DFT results

At the r²SCAN level, Lu3SbN (I4_1/amd) shows a volume of the unit cell (40 atoms) of 859.6 Å³.
According to r²SCAN, Y2WMoC3 (Cm) has a unit cell volume of 208.5 Å³ and a number of atoms in the cell of 14.
At the MEAM (force field) level, MnCo3 (Pm-3m) shows a cell volume V (Z = 1) of 44.66 Å³.
According to r2SCAN+rVV10, Ba3PbCl8 (I4/mmm) has a volume of the conventional unit cell of 748.3 Å³ and a number of atoms in the cell of 24.
According to PET-MAD-S 1.6 (machine-learned potential), In2Si2O7 (C2/m) has a volume of the conventional unit cell of 263.6 Å³ and a number of atoms in the cell of 22.
According to HSEsol, NaBC (P-6m2) has a unit cell volume (Z = 1) of 27.99 Å³.
At the r²SCAN level, Cd3Ga2Si2As2P2S4 (Pc) shows a cell volume (Z = 2) of 686.4 Å³ and a volume per atom of 22.88 Å³.
According to PET-OMat-S (machine-learned potential), TaTi2C2N (P-3m1) has a unit-cell volume of 62.31 Å³ and a number of atoms in the cell of 6.
At the rigid-ion Morse (force field) level, MgZr2O5 (Cmcm) shows a unit cell volume of 442.0 Å³ and a number of atoms in the cell of 32.
At the SevenNet-0 (machine-learned potential) level, HfTaRe (Imma) shows a conventional cell volume (Z = 4) of 224.7 Å³.
At the r²SCAN level, ScRuCo2C (P4/mmm) shows a cell volume of 59.20 Å³, a number of atoms in the cell of 5 and a volume per atom of 11.84 Å³.
According to HSE, GdMgAlSiN4 (I-4) has a conventional cell volume of 184.5 Å³ and a number of atoms in the cell of 16.